Computed values

CaAl$_{2}$Si$_{2}$O$_{8}$ (CAS2) (P$\bar{3}$c1) by HSE => calculated direct band gap 6.64 eV, calculated band gap with SOC 6.64 eV
C16H24N2NiO14S2 (P-1) by HSE => calculated direct band gap 2.17 eV
BaTeSe$_{2}$ (P2/m) by HSE => calculated direct band gap 1.25 eV, calculated band gap with SOC 0.77 eV, calculated minimum vertical band gap in the presence of SOC 1.22 eV
NaCu$_{3}$Mg$_{2}$Ru$_{2}$O$_{12}$ (Pn$\bar{3}$) by r2SCANh => calculated direct band gap 1.09 eV, density ρ 5.49 g/cm^3, energy relative to competing phases 6 meV per atom